Ir3Pt2P2 [P63/mmc]
functional: r2SCAN+rVV10
mass per unit volume: 16.08 g cm⁻³
energy relative to the most stable decomposition products: 250 meV per atom
atomization energy per atom: 6.18 eV per atom
density of states at the Fermi level: 0.40 per eV per atom